At the r²SCAN level, Zr2SiGeTe8 in #47 shows a unit cell volume of 381.6 Å³ and a number of formula units Z of 1.

According to PET-OMat-S (machine-learned potential), tungsten oxide (WO3) in #60 (remark: doubtful) has a cell volume of 458.7 Å³ and a number of atoms in the cell of 32.

At the r²SCAN level, CuPS3 in #136 shows a unit cell volume of 421.4 Å³ and a number of atoms in the cell of 20.

At the r²SCAN level, ZrGeO4 in I41/a shows a conventional cell volume (24 atoms) of 252.1 Å³ and a volume per atom of 10.50 Å³.

At the r²SCAN level, In8Ga6Sn intermetallic in #148 shows a volume of the unit cell (hexagonal axes) of 1074 Å³, a number of atoms in the cell of 45 and a volume per atom of 23.87 Å³.

According to r2SCAN+rVV10, sodium lutetium iodide (Na3LuI6) in #5 has a unit cell volume (20 atoms) of 737.6 Å³ and a volume per atom of 36.88 Å³.

At the GGA-PBEsol level, vanadium tungsten oxide (VW3O8) in #44 shows a cell volume V of 258.1 Å³ and a number of formula units Z of 2.

According to GGA-PBE, PtAu in P-6m2 has a unit cell volume of 33.76 Å³ and a number of atoms in the cell of 2.